Computed values

At the LDA level, Ir₄As₄Te₃Se (space group #146) (remark: doubtful: it includes the strain energy of another functional's geometry) shows an alloy formation enthalpy from the P213 parent compounds IrAsTe and IrAsSe of 19.85 meV per atom.